Computed values

* AgNi2Ir [No. 166]: HSE unit cell volume (hexagonal axes) 158.8 Å³, number of atoms in the cell 12